First-principles data

compound & symmetry & functional & ħω_p [eV] & v_F,rms [×10⁵ m/s] & product of electrical resistivity ρ and carrier mean free path λ [×10⁻¹⁶ Ω m²] & lowest free-carrier plasma energy [eV] & maximum plasma frequency [eV] & figure of merit ρλ along the optimal transport axis [×10⁻¹⁶ Ω m²] \\
\hline
Ti5IrZn2 & I4/mmm & DFT (r2SCAN) & 1.80 & 1.75 & 29.3 & 1.53 & 1.91 & 26.6 \\